When a (100)-oriented surface of B3 BeTe (terminated by a half layer of Be, with Te beneath) is calculated with r²SCAN, the empty surface states below conduction bottom is 0.49 eV and the tensile surface stress averaged over directions is -0.7 N/m.